DFT results

TiO2 (Pnma) by r²SCAN => conventional cell volume (Z = 4) 197.0 Å³
GeSiO4 (C2, #5) by PET-OMat-S (machine-learned potential) => conventional cell volume 390.6 Å³, number of formula units Z 4
MgO (Fm-3m) by PET-OMat-S (machine-learned potential) => conventional cell volume (Z = 4) 77.13 Å³
In2AlBSb4 (Amm2, #38) by MACE-MPA-0 (machine-learned potential) => conventional cell volume (16 atoms) 476.6 Å³
CuAgSe4O10 (P-1, #2) by r²SCAN+D4 => conventional cell volume (Z = 1) 232.9 Å³
monazite CePO4 by revPBE => conventional cell volume (Z = 4) 318.7 Å³
ordered K0.5Cs0.5AlSi (P4mm, #99) by r²SCAN => conventional cell volume 170.0 Å³, number of atoms in the cell 6
Fr2ZrH6 (P-3m1) by r²SCAN => conventional cell volume 191.6 Å³, number of formula units Z 1, volume per atom 21.29 Å³
Y5Sn4 (Pnma) by r²SCAN => conventional cell volume (Z = 4) 1023 Å³
arsenopyrite FeAsS by GGA-PBEsol => conventional cell volume 166.6 Å³, number of formula units Z 4
P2NHBr6 (P1, #1) by r²SCAN+D3 => conventional cell volume 281.3 Å³, number of formula units Z 1, volume per atom 28.13 Å³
ErRh2Cd (Fm-3m, #225) by r²SCAN => conventional cell volume (Z = 4) 279.8 Å³